{"compound": "AgCuMgSiS4", "space_group": "Pc", "method": "r2SCAN", "ρ [g/cc]": 3.64, "energy above the lowest-energy combination of other phases [meV/atom]": 22, "cohesion energy [eV per atom]": 3.93}